Computed values

Formula, Space group, System, Theory, Remark, Formation energy [eV]
MoBa3N4, "Pbca, #61", "neutral nitrogen monovacancy, 8c site (0.07, 0.02, 0.35), under N-rich conditions", r2SCAN, -, 2.90
In3AgAuPdY3, "P3, #143", "neutral nitrogen interstitial, 27-atom supercell, elemental reference states", HSE06, doubtful: it includes the strain energy of another functional's geometry, 0.15
MnVCa2O7, "Cm, #8", "neutral oxygen monovacancy (site 4 of 5), 33-atom supercell, elemental reference states", PBEsol, -, 2.55
Pt4Y3Ge4, "C2/m, #12", "neutral platinum monovacancy, 33-atom supercell, elemental reference states", r2SCAN+D3(BJ)-ATM, doubtful: it includes the strain energy of another functional's geometry, 1.93